DFT results

VMn2Se3 [Pm], Cr substituting for Mn (8-fold site), 1 in 8 | vdW-DF2 (remark: doubtful: the moment doesn't fit the electron count, so bands are partly filled on this k-mesh) | net spin magnetisation per cell: 0.598 Bohr magnetons | highest spin moment of any atom: 3.450 Bohr magnetons
GeAsTe [Pnna], at 600 K | r2SCAN+rVV10 | cubic force at classical thermal amplitudes (% of harmonic): 23 | percent of heat-carrying phonon scattering due to four-phonon processes: 18 | 100 × κ$_C$/(κ$_P$ + κ$_C$): 10
Cs$_2$O$_2$ (cesium oxide) [Immm, orthorhombic], F substituting for O | r2SCAN+rVV10 with HSE06 band edges (remark: further charges may be stable) | acceptor ionization energy (0/-): 1.10 eV | (0/-) thermodynamic transition level below the conduction band edge: 2.12 eV
Fm-3m Pd(110) on Pm-3m RbGeI3(110) | r2SCAN+rVV10 | shortest interatomic distance across the interface: 2.38 angstrom | potential step due to the interface dipole: -0.64 eV
HgPb26 [Fm-3m], (331) surface | DFT-r2SCAN | electron work function: 3.81 eV
intermetallic Ba$_3$Pt$_3$Zn$_2$ [Cmcm, orthorhombic] | DFT-r2SCAN | zz component of the Zn electric-field-gradient tensor in its principal axis system: 9.29 ×10²¹ V/m² | asymmetry parameter of the electric field gradient at Zn: 0.21 | magnitude of e²qQ/h at the Zn site: 27.4 MHz | highest-frequency Zn NQR line: 8.15 MHz
FePSe [P21/c], at 600 K | DFT-r2SCAN | grain-interior phonon thermal conductivity parallel to a at 100 nm grain size: 9.2 W/(m·K) | κ$_L$ ∥ b (within one 100 nm grain): 11 W/(m·K) | grain-interior phonon thermal conductivity parallel to c at 100 nm grain size: 11 W/(m·K)
Fe$_2$P$_2$O$_7$ [C2/m, monoclinic] | DFT-PBEsol | lowest ω$_{opt}$(Γ) (< 0 if imaginary): 55.05 cm-1